Computed values

1. orthorhombic LaCo<sub>2</sub>AsN (Cmcm): DFT (PBEsol) cell volume V (20 atoms) 279.3 Å³
2. monoclinic InAl<sub>2</sub>P<sub>3</sub> (Cc): DFT (r2SCAN) unit cell volume 530.3 Å³, number of atoms in the cell 24
3. monoclinic BaRe<sub>2</sub>O<sub>7</sub> (C2/c): DFT (r2SCAN) unit-cell volume (Z = 4) 502.4 Å³
4. tetragonal SnCd<sub>2</sub>HgS<sub>4</sub> (I-4): DFT (r2SCAN) cell volume 441.2 Å³, number of atoms in the cell 16
5. cubic MoSBr (F-43m): PET-OMat-S (machine-learned potential) volume of the unit cell 1031 Å³, number of atoms in the cell 48, volume per atom 21.48 Å³
6. Sr2Cr2F10·H2O (Cmce): r²SCAN+U unit cell volume (Z = 8) 1648 Å³, volume per atom 12.12 Å³
7. trigonal FeNi<sub>8</sub> (P-31m): DFT (r2SCAN) volume of the conventional unit cell (9 atoms) 95.76 Å³
8. CeCuBi (F-43m): PET-OMat-S (machine-learned potential) volume of the unit cell (Z = 4) 311.2 Å³
9. cubic Na3SbSe4 (I-43m): DFT (r2SCAN) cell volume (Z = 2) 419.9 Å³
10. trigonal CaSnTeO<sub>6</sub> (P312): DFT (r2SCAN) cell volume 121.0 Å³, number of atoms in the cell 9, volume per atom 13.44 Å³
11. tetragonal ordered MgS<sub>0.8</sub>Te<sub>0.2</sub> (I-4m2): DFT (PBEsol) unit-cell volume (20 atoms) 488.2 Å³, volume per atom 24.41 Å³
12. monoclinic Li<sub>2</sub>BaZnSbAs (C2/m): DFT (PBE) cell volume (24 atoms) 581.8 Å³, volume per atom 24.24 Å³